r2SCAN meta-GGA gives Ho1 S1 [Fm-3m] a 5d-projected local density of states at the Fermi level per eV per holmium atom of 0.68 and a 3p-projected local density of states at the Fermi level per eV per sulfur atom of 0.077.

r²SCAN with HSE06 band edges predicts that a substitutional Al impurity at the Zn site in ordered ZnSe0.875S0.125 [F-43m] (Wyckoff 16e, fractional coordinates (0.13, 0.13, 0.13), defect formation energy minimized over allowed chemical potentials) has a formation energy ΔEf with the Fermi level at the center of the bandgap of -0.14 eV.

GGA-PBEsol gives Au3 C6 K1 N6 Ni1 [P312] a net magnetic moment μ of 0.1 μ_B/atom.

r2SCAN meta-GGA gives Ba3 Gd2 Mo1 O9 [C2/c] a net magnetic moment μ of 0.0 μ_B/atom.

r2SCAN meta-GGA gives Ag1 Ga1 Sc4 Zn2 [R-3m] an imaginary part of the interband dielectric function at 3 eV of 13 and an imaginary part of the interband dielectric function at 5 eV of 7.4.

r2SCAN meta-GGA predicts that Ge2 La1 Rh1 [Immm] has a ⟨q_Bader⟩(La) of 1.52 e, a ⟨q_Bader⟩(Rh) of -0.88 e and a ⟨q_Bader⟩(Ge) of -0.32 e.

r2SCAN meta-GGA gives Ir1 Mg2 Pd1 [Fm-3m] a theoretical band gap of 0.0 eV.

HSE06 hybrid DFT gives Cd6 S5 Te1 [R3] (uniaxial strain ε = +0.5% along [1-100]) a unit-cell parameter a of 7.377 Å, a unit cell dimension c of 20.73 Å, a density ρ of 4.926 g cm⁻³, an avg. NN distance rNN of 2.574 Å, a shortest Cd–X distance (X in the first shell) of 2.536 Å and a distance from Cd to its farthest first-shell neighbor of 2.790 Å.

r²SCAN+rVV10 gives C8H12N2S2Zn2 [Cmc21] a ΔE_hull of 95 meV/atom, a cohesive energy per atom of 4.43 eV/atom and a density ρ of 2.24 g cm⁻³.

r²SCAN+rVV10 predicts that Cl5 Rb1 Sn1 Zn1 [C2/c] has an occupation n_5p per Sn atom of 1.3, an occupation n_3p per Cl atom of 5.6 and a Cl 3p-band center vs. VBM (occupied states) of -2.83 eV.

r2SCAN meta-GGA gives melt-quenched amorphous Ca70Zr20Mg10 (remark: a learned potential made the glass; the alloy has partly unmixed) a harmonic phonon specific heat at 500 K of 0.505 J/g·K and a harmonic phonon specific heat at 600 K of 0.507 J/g·K.

HSE06 hybrid DFT predicts that Ag2Ta2O7 [Fd-3m] has a theoretical band gap in one spin channel of 4.34 eV.